Calculated properties

1. orthorhombic Sr6Si5N2 (Pmmn): r2SCAN meta-GGA strontium 4d density of states at the Fermi energy per eV per strontium atom 0.14, silicon 3p density of states at the Fermi energy per eV per silicon atom 0.14, nitrogen 2p density of states at the Fermi energy per eV per nitrogen atom 0.048
2. monoclinic Au6Zn3Ga (P21/m): r2SCAN meta-GGA gold 5d density of states at the Fermi energy per eV per gold atom 0.068, zinc 3d density of states at the Fermi energy per eV per zinc atom 0.006, gallium 4s density of states at the Fermi energy per eV per gallium atom 0.14, gallium 4p density of states at the Fermi energy per eV per gallium atom 0.36
3. tetragonal Sr2Ru7B8 (P42/m): r2SCAN meta-GGA strontium 4d density of states at the Fermi energy per eV per strontium atom 0.14, ruthenium 4d density of states at the Fermi energy per eV per ruthenium atom 0.49, boron 2p density of states at the Fermi energy per eV per boron atom 0.095
4. monoclinic Ba2PtAu6Bi (C2/m): r2SCAN meta-GGA barium 5d density of states at the Fermi energy per eV per barium atom 0.32, platinum 5d density of states at the Fermi energy per eV per platinum atom 0.33, gold 5d density of states at the Fermi energy per eV per gold atom 0.075, bismuth 6s density of states at the Fermi energy per eV per bismuth atom 0.022, bismuth 6p density of states at the Fermi energy per eV per bismuth atom 0.41
5. tetragonal Ce2Ni3CuSi4 (P-4m2): r2SCAN meta-GGA cerium 5d density of states at the Fermi energy per eV per cerium atom 0.29, cerium 4f density of states at the Fermi energy per eV per cerium atom 1.58, nickel 3d density of states at the Fermi energy per eV per nickel atom 0.32, copper 3d density of states at the Fermi energy per eV per copper atom 0.12, silicon 3p density of states at the Fermi energy per eV per silicon atom 0.21
6. Ca2RhPt3Sb4 (P-4m2): r2SCAN meta-GGA calcium 3d density of states at the Fermi energy per eV per calcium atom 0.35, rhodium 4d density of states at the Fermi energy per eV per rhodium atom 1.14, platinum 5d density of states at the Fermi energy per eV per platinum atom 0.37, antimony 5s density of states at the Fermi energy per eV per antimony atom 0.085, antimony 5p density of states at the Fermi energy per eV per antimony atom 0.47
7. tetragonal Ca2Pt3AuAl4 (P-4m2): r2SCAN meta-GGA calcium 3d density of states at the Fermi energy per eV per calcium atom 0.46, platinum 5d density of states at the Fermi energy per eV per platinum atom 0.26, gold 5d density of states at the Fermi energy per eV per gold atom 0.11, aluminum 3p density of states at the Fermi energy per eV per aluminum atom 0.54
8. V2ReRu (P4/mmm): r2SCAN meta-GGA vanadium 3d density of states at the Fermi energy per eV per vanadium atom 1.19, rhenium 5d density of states at the Fermi energy per eV per rhenium atom 0.19, ruthenium 4d density of states at the Fermi energy per eV per ruthenium atom 0.56
9. orthorhombic UHfS4 (Imma): r2SCAN+rVV10 uranium 6d density of states at the Fermi energy per eV per uranium atom 0.088, uranium 5f density of states at the Fermi energy per eV per uranium atom 0.75, hafnium 5d density of states at the Fermi energy per eV per hafnium atom 0.25, sulfur 3p density of states at the Fermi energy per eV per sulfur atom 0.017
10. tetragonal Ca2Ni4AlP3 (P-4m2): r2SCAN meta-GGA calcium 3d density of states at the Fermi energy per eV per calcium atom 0.34, nickel 3d density of states at the Fermi energy per eV per nickel atom 0.69, aluminum 3p density of states at the Fermi energy per eV per aluminum atom 0.35, phosphorus 3p density of states at the Fermi energy per eV per phosphorus atom 0.42
11. rhombohedral Mg3Pd3Al (R-3m): r2SCAN meta-GGA palladium 4d density of states at the Fermi energy per eV per palladium atom 0.20, aluminum 3p density of states at the Fermi energy per eV per aluminum atom 0.60
12. tetragonal BaPtSn2Si (I4mm): r2SCAN meta-GGA barium 5d density of states at the Fermi energy per eV per barium atom 0.20, platinum 5d density of states at the Fermi energy per eV per platinum atom 0.19, tin 5s density of states at the Fermi energy per eV per tin atom 0.054, tin 5p density of states at the Fermi energy per eV per tin atom 0.26, silicon 3p density of states at the Fermi energy per eV per silicon atom 0.36
13. Sc4SnTe4 (C2/m): r2SCAN+rVV10 scandium 3d density of states at the Fermi energy per eV per scandium atom 0.20, tin 5s density of states at the Fermi energy per eV per tin atom 0.00, tin 5p density of states at the Fermi energy per eV per tin atom 0.13, tellurium 5s density of states at the Fermi energy per eV per tellurium atom 0.001, tellurium 5p density of states at the Fermi energy per eV per tellurium atom 0.049
14. tetragonal TiMn4Pt15 (P4/mmm): r2SCAN meta-GGA titanium 3d density of states at the Fermi energy per eV per titanium atom 0.46, manganese 3d density of states at the Fermi energy per eV per manganese atom 0.18, platinum 5d density of states at the Fermi energy per eV per platinum atom 0.76
15. trigonal V3CrGa2N2 (P3m1): r2SCAN meta-GGA vanadium 3d density of states at the Fermi energy per eV per vanadium atom 1.06, chromium 3d density of states at the Fermi energy per eV per chromium atom 0.50, gallium 4s density of states at the Fermi energy per eV per gallium atom 0.017, gallium 4p density of states at the Fermi energy per eV per gallium atom 0.10, nitrogen 2p density of states at the Fermi energy per eV per nitrogen atom 0.087
16. monoclinic Ag3ZnGaAl (P21/m): r2SCAN meta-GGA silver 4d density of states at the Fermi energy per eV per silver atom 0.046, zinc 3d density of states at the Fermi energy per eV per zinc atom 0.006, gallium 4s density of states at the Fermi energy per eV per gallium atom 0.10, gallium 4p density of states at the Fermi energy per eV per gallium atom 0.29, aluminum 3p density of states at the Fermi energy per eV per aluminum atom 0.29
17. tetragonal Ca3Au2 (P4/mbm): r2SCAN meta-GGA calcium 3d density of states at the Fermi energy per eV per calcium atom 0.57, gold 5d density of states at the Fermi energy per eV per gold atom 0.042
18. orthorhombic Y2Cu5Ga3 (Ibam): r2SCAN meta-GGA yttrium 4d density of states at the Fermi energy per eV per yttrium atom 0.87, copper 3d density of states at the Fermi energy per eV per copper atom 0.13, gallium 4s density of states at the Fermi energy per eV per gallium atom 0.046, gallium 4p density of states at the Fermi energy per eV per gallium atom 0.57
19. tetragonal Sr2Ag3AuSn4 (P-4m2): r2SCAN meta-GGA strontium 4d density of states at the Fermi energy per eV per strontium atom 0.35, silver 4d density of states at the Fermi energy per eV per silver atom 0.068, gold 5d density of states at the Fermi energy per eV per gold atom 0.13, tin 5s density of states at the Fermi energy per eV per tin atom 0.060, tin 5p density of states at the Fermi energy per eV per tin atom 0.53
20. tetragonal TaPd15Sn4 (P4/mmm): r2SCAN meta-GGA tantalum 5d density of states at the Fermi energy per eV per tantalum atom 0.19, palladium 4d density of states at the Fermi energy per eV per palladium atom 0.096, tin 5s density of states at the Fermi energy per eV per tin atom 0.004, tin 5p density of states at the Fermi energy per eV per tin atom 0.22
21. CaIr2Zn3 (P6/mmm): r2SCAN meta-GGA calcium 3d density of states at the Fermi energy per eV per calcium atom 0.25, iridium 5d density of states at the Fermi energy per eV per iridium atom 0.85, zinc 3d density of states at the Fermi energy per eV per zinc atom 0.016
22. tetragonal Zr3Zn4Se (I4/mcm): r2SCAN meta-GGA zirconium 4d density of states at the Fermi energy per eV per zirconium atom 1.25, zinc 3d density of states at the Fermi energy per eV per zinc atom 0.022, selenium 4p density of states at the Fermi energy per eV per selenium atom 0.063
23. tetragonal TbFe2B2 (I4/mmm): r2SCAN meta-GGA terbium 5d density of states at the Fermi energy per eV per terbium atom 0.44, iron 3d density of states at the Fermi energy per eV per iron atom 0.65, boron 2p density of states at the Fermi energy per eV per boron atom 0.13
24. LaRh4As3 (P4/mmm): r2SCAN meta-GGA lanthanum 5d density of states at the Fermi energy per eV per lanthanum atom 0.74, lanthanum 4f density of states at the Fermi energy per eV per lanthanum atom 0.12, rhodium 4d density of states at the Fermi energy per eV per rhodium atom 0.43, arsenic 4s density of states at the Fermi energy per eV per arsenic atom 0.040, arsenic 4p density of states at the Fermi energy per eV per arsenic atom 0.26
25. tetragonal CaCu12 (I4/mmm): r2SCAN meta-GGA calcium 3d density of states at the Fermi energy per eV per calcium atom 0.28, copper 3d density of states at the Fermi energy per eV per copper atom 0.089
26. CaCu4Al8 (I4/mmm): r2SCAN meta-GGA calcium 3d density of states at the Fermi energy per eV per calcium atom 0.25, copper 3d density of states at the Fermi energy per eV per copper atom 0.057, aluminum 3p density of states at the Fermi energy per eV per aluminum atom 0.16
27. monoclinic Rb3Ce2PaTe6 (C2/m): r2SCAN+rVV10 cerium 5d density of states at the Fermi energy per eV per cerium atom 0.47, cerium 4f density of states at the Fermi energy per eV per cerium atom 1.79, protactinium 6d density of states at the Fermi energy per eV per protactinium atom 0.54, protactinium 5f density of states at the Fermi energy per eV per protactinium atom 2.33, tellurium 5s density of states at the Fermi energy per eV per tellurium atom 0.003, tellurium 5p density of states at the Fermi energy per eV per tellurium atom 0.033
28. tetragonal Zr2PtIn (P4/mmm): r2SCAN meta-GGA zirconium 4d density of states at the Fermi energy per eV per zirconium atom 0.96, platinum 5d density of states at the Fermi energy per eV per platinum atom 0.38, indium 5s density of states at the Fermi energy per eV per indium atom 0.016, indium 5p density of states at the Fermi energy per eV per indium atom 0.20
29. trigonal Sr3Mn2GaO9 (P-3m1): r2SCAN+U strontium 4d density of states at the Fermi energy per eV per strontium atom 0.023, manganese 3d density of states at the Fermi energy per eV per manganese atom 0.006, gallium 4s density of states at the Fermi energy per eV per gallium atom 0.00, gallium 4p density of states at the Fermi energy per eV per gallium atom 0.007, oxygen 2p density of states at the Fermi energy per eV per oxygen atom 0.34
30. orthorhombic Ce2Ni2Zn (Immm): r2SCAN meta-GGA cerium 5d density of states at the Fermi energy per eV per cerium atom 0.63, cerium 4f density of states at the Fermi energy per eV per cerium atom 1.94, nickel 3d density of states at the Fermi energy per eV per nickel atom 0.34, zinc 3d density of states at the Fermi energy per eV per zinc atom 0.014
31. tetragonal Sc3Ru2Ga (P4/mmm): r2SCAN meta-GGA scandium 3d density of states at the Fermi energy per eV per scandium atom 0.47, ruthenium 4d density of states at the Fermi energy per eV per ruthenium atom 0.29, gallium 4s density of states at the Fermi energy per eV per gallium atom 0.022, gallium 4p density of states at the Fermi energy per eV per gallium atom 0.34
32. La3MgPt2AuIn2 (Amm2): r2SCAN meta-GGA lanthanum 5d density of states at the Fermi energy per eV per lanthanum atom 0.98, lanthanum 4f density of states at the Fermi energy per eV per lanthanum atom 0.14, platinum 5d density of states at the Fermi energy per eV per platinum atom 0.17, gold 5d density of states at the Fermi energy per eV per gold atom 0.083, indium 5s density of states at the Fermi energy per eV per indium atom 0.037, indium 5p density of states at the Fermi energy per eV per indium atom 0.81